First-principles data

When SrAgP3O9 (P-1, no. 2) is calculated with r2SCAN shifted to the HSE06 gap, the 589 nm refractive index along an indicatrix axis inclined at 32° to a is 1.63, the n at 589 nm along the indicatrix axis 41° from the crystallographic c axis is 1.64 and the n (λ = 589 nm, E at 40° to b) is 1.66. We ran BLYP on Li2GeZrSe4 (P2/m) and found that its calculated E_gap (HOMO-LUMO) is 0.041 eV. When Ba4PtAg2 (C2/m, no. 12) is calculated with DFT-r2SCAN, the imaginary part of the interband dielectric function at 3 eV is 3.8 and the imaginary part of the interband dielectric function at 5 eV is 3.2. When NiRh4Ga3 (Pmmm, no. 47) is calculated with DFT-r2SCAN, the modulus of elasticity in shear is 87.7 GPa, the tensile modulus is 232 GPa, the ν is 0.32, the density ρ is 10.7 g cm⁻³, the B is 216 GPa and the universal anisotropy index A^U is 0.40. We ran DFT-r2SCAN on Cu2Au8Ga (C2/m, no. 12) and found that its main component Vzz of the EFG tensor at Cu is -0.38 ×10²¹ V/m², its EFG asymmetry parameter η at the Cu site is 0.73, its magnitude of e²qQ/h at the Cu site is 2.04 MHz, its highest NQR transition frequency for Cu is 1.11 MHz, its main component Vzz of the EFG tensor at Ga is -4.93 ×10²¹ V/m² and its EFG asymmetry parameter η at the Ga site is 0.35. When TiZn13 (C2/m) is calculated with DFT-r2SCAN, the 3d-projected electron count per Ti site in the occupied bands is 3.7, the mean energy of the filled titanium 3d states measured from the Fermi level is -1.39 eV, the 3d-projected electron count per Zn site in the occupied bands is 10 and the mean energy of the filled zinc 3d states measured from the Fermi level is -7.64 eV. We ran DFT-HSE06 on MnRh2In (P4/mmm) (+2% biaxial strain in the (001) plane, other dimensions held) and found that its density of electronic states g(E) within roughly 0.2 eV on either side of the Fermi level is 0.204 states/eV per atom, its degree of spin polarisation around EF is -17.77 %, its largest on-site spin moment is 4.365 μ_B, its E_strain is 13.57 meV/atom and its average in-plane normal stress (+ tensile, − compressive) is 6.674 GPa. When silicon-site vanadium in CsCl-type iron monosilicide (site fraction 1/16) is calculated with optB88-vdW (remark: doubtful: the average over energy may be far from the value at the Fermi level itself, and can even change the other way), the density of electronic states g(E) within roughly 0.4 eV on either side of the Fermi level is 0.674 states/eV per atom. We ran DFT-r2SCAN on the (110) facet of iron diboride (Pnma, no. 62) (top layer B, then FeB) and found that its work function is 4.64 eV. When SbTe2Se6 (C2/m, no. 12) is calculated with r2SCAN+rVV10, the modulus of elasticity in shear is 14 GPa and the tensile modulus is 37 GPa. We ran r2SCAN+rVV10 on Mn2TaSe6 (C2/m) and found that its exfoliation energy is 22.2 meV/Å^2 and its E_exf (no vdW term) is 5.4 meV/Å^2. When the (110) facet of CaCoTeO5 (C2/c, no. 15) (10.1-Å-thick slab) is calculated with PET-OMat-S (machine-learned potential), the surface energy is 0.68 J/m^2. We ran r2SCAN+rVV10 on TlCu(CO3)(OH) (P63/m, no. 176) and found that its V/N is 12.7 Å³/atom. We ran r2SCAN+rVV10 on C32H30N4O10 (P-1, no. 2) and found that its hole eff. mass (2° from a) is 5.7 m_0. When a carbon-on-aluminum antisite defect (CAl) in rhombohedral aluminum carbide (R-3m, no. 166) (growth environment most conducive to this defect, lattice site 6c (0, 0, 0.13)) is calculated with r2SCAN with HSE06 band edges, the defect formation energy E^f for a mid-gap Fermi level is 3.88 eV. We ran DFT-r2SCAN on PdV3S6 (P-1, no. 2) and found that its net magnetization is 0.00 Bohr magnetons per atom.